DFT results

DFT-HSE06 run on GaAlO3 in Cm, neutral O vacancy (site 1 of 9), 30-atom cell, from the pure elements finished: formation energy E_f = 5.0 eV